Simulation summary

r2SCAN with HSE06 band edges run on tetragonal HgCuAgGeS₄ (space group I4̄), missing S atom, in the growth that favours it most (remark: further charges may be stable) finished: energy of formation for net charge 0 with the electron chemical potential at the VBM = 1.09 eV, energy of formation for net charge -1 with the electron chemical potential at the VBM = 2.11 eV, energy of formation for net charge -2 with the electron chemical potential at the VBM = 3.43 eV
DFT-HSE06 run on tetragonal TaRuMgO₆ (space group P4₂nm) finished: computed direct gap Eg^dir = 2.38 eV
DFT-r2SCAN run on monoclinic ordered Mg₀.₂Zn₀.₈Se₀.₆Te₀.₄ (space group Cm), +2% biaxial strain in the (001) plane, other dimensions held finished: εs = 10
r2SCAN+rVV10 run on a-HfO₂–ZrO₂–Ta₂O₅–Al₂O₃ (64 mol% HfO₂, 21.7 mol% ZrO₂, 9.1 mol% Ta₂O₅, 5.1 mol% Al₂O₃) (remark: a learned potential made the glass) finished: density (d) = 7.995 g/cm3, tensile modulus = 138.169 GPa, mean number of nearest neighbours around a cation = 6.175, mean bond length = 2.072 Å, E_form = -3.553 eV/atom
r2SCAN+rVV10 with HSE06 band edges run on C2/m Ga₂O₃(100) deposited on I4̄2d CdSnP₂(100) finished: valence band offset ΔEv (positive if lower in CdSnP₂) = -2.07 eV, conduction band offset ΔEc (positive if lower in CdSnP₂) = 0.90 eV
MACE-MPA-0 (machine-learned potential) run on cubic InRh₂Sc (space group Fm3̄m) (remark: without LO-TO splitting) finished: maximum zone-center phonon frequency (no LO-TO splitting) = 204 1/cm
r2SCAN with HSE06 band edges run on CrPt₃ in contact with 4H-SiC(0001) (remark: this method failed its lab check) finished: n-type Schottky barrier height = 2.02 eV, p-type Schottky barrier height = 1.12 eV
r2SCAN with HSE06 band edges run on SrSnV2O8 (space group C2/c), Sn vacancy (remark: further charges may be stable) finished: number of singly occupied orbitals in the -4 charge state = 0.00
r2SCAN with HSE06 band edges run on rhombohedral GaInZnO₄ (space group R3m), Si-for-Zn substitution (remark: further charges may be stable) finished: double donor level (2+/+) above Ev = 2.90 eV, double donor level (2+/+) below Ec = 0.11 eV, donor level (+/0) below Ec = 0.03 eV
r2SCAN+rVV10 run on C12H13CuN3O6 (space group P-1) finished: net magnetic moment μ = 0.0 μ_B/atom
r2SCAN+rVV10 run on Li2FeI4 (space group P-42m) finished: enthalpy of formation = -0.9 eV/atom
DFT-r2SCAN run on NaCl-type SnAs finished: reflectance at 450 nm = 77 %, reflectance at 550 nm = 77 %, reflectance at 633 nm = 75 %, reflectance at 650 nm = 73 %